1. cubic cobaltous oxide (space group Fm-3m, no. 225): PBEsol+SOC (remark: not the ground state) total spin moment 2.66 μB/formula unit
2. ZrAl3-type Pd3Mn: rMS-RPBEl (remark: other calculations of this phase find no net moment) total magnetic moment per formula unit 4.96 μB
3. IrFe8 (space group I4/mmm, no. 139): vdW-DF-C09 total magnetic moment per formula unit 20.30 μB
4. Os4NiHf5 (space group Cmcm, no. 63): r2SCAN total spin moment 0.00 μB per formula unit
5. MoKP2O7 (space group P2_1/c, no. 14): r²SCAN+U total magnetic moment 0.00 μB/formula unit
6. SnNiTh (space group F-43m, no. 216): r²SCAN+rVV10 total magnetic moment 0.00 μB per formula unit
7. Al4Ga4Cu3Ni (space group I-42m, no. 121): r2SCAN net magnetic moment 0.00 μB/formula unit
8. NbRhF8 (space group R-3m, no. 166): r²SCAN+rVV10 total magnetic moment per formula unit 0.00 μB
9. PtGeBr6 (space group R-3, no. 148): r²SCAN+rVV10 magnetic moment per formula unit 0.00 μB
10. NaY11Zr3TcO24 (space group P1): r²SCANh (remark: the magnetic order is undecided) magnetic moment 5.00 μB/formula unit
11. PdRaCl5 (space group Immm, no. 71): r²SCAN+rVV10 magnetic moment per formula unit 0.00 μB
12. calcium ferrate(IV) (space group R-3c, no. 167): r²SCAN+U total spin moment 4.0 μB/formula unit
13. WTa2MgDy2N6 (space group Cmcm, no. 63): r2SCAN (remark: 4f moments left out) magnetic moment per formula unit 0.00 μB
14. Bi4Mn2CaSr (space group P4mm, no. 99): LDA (remark: not the ground state) net magnetic moment 6.47 μB/formula unit
15. CsOsF6 (space group R-3m): HSE06 (remark: other calculations of this phase find no net moment) magnetic moment per formula unit 3.00 μB
16. WNb4 (space group Fmmm, no. 69): r2SCAN total magnetic moment 0.00 μB/formula unit
17. Heusler MnCo2Si: HSE06 total magnetic moment 5.10 μB/formula unit
18. MgCaSe2 (space group R-3m, no. 166): r2SCAN magnetic moment 0.00 μB per formula unit
19. MnCsBO3 (space group P2_13, no. 198): r2SCAN magnetic moment 0.00 μB/formula unit
20. Fe5Ir4 (space group I4/mmm): HSE06 (remark: not the ground state) total magnetic moment 16.22 μB per formula unit
21. CoFe2Mn2 (space group R3m, no. 160): r2SCAN net moment m per formula unit 14.39 μB
22. CrSc3Mg2S8 (space group R-3m, no. 166): r2SCAN net moment m per formula unit 0.00 μB
23. Sn2CaBaSb4 (space group I4/mmm, no. 139): r2SCAN total magnetic moment 0.00 μB per formula unit
24. SnSr5Br6 (space group C2/m, no. 12): r²SCAN+rVV10 net moment per formula unit 0.00 μB
25. Ga3Co2Mn (space group P-3m1, no. 164): r2SCAN net magnetic moment 4.95 μB per formula unit
26. Ni2PdGa (space group P4/mmm): r2SCAN net magnetic moment 0.91 μB per formula unit
27. cesium trifluorostannate (space group R3c, no. 161): r2SCAN net magnetic moment 0.00 μB/formula unit
28. VCs2Br6 (space group I4/mmm, no. 139): r²SCAN+U+rVV10 (remark: the magnetic order is undecided) magnetic moment 1.00 μB per formula unit
29. ZnVO3 (space group Cmcm): LDA magnetic moment 1.00 μB per formula unit
30. Sn2CaO5 (space group Cmcm, no. 63): HSE06 total magnetic moment 0.00 μB/formula unit
31. CoMnSc (space group Cmcm, no. 63): r2SCAN net magnetic moment 3.77 μB per formula unit
32. Rb2KMoF6 (space group Fm-3m): r²SCAN+U magnetic moment 3.0 μB per formula unit